Computed values

SnMnIr2 (I4/mmm, no. 139) was studied in the RPA on the volume (on r²SCAN's orbitals), where its volume by the RPA equals 15.52 Å³ per atom.
cubic Laves phase Al2La (Fd-3m, no. 227) was studied in the RPA on the volume (on r²SCAN's orbitals), where its volume by the RPA equals 22.75 Å³ per atom.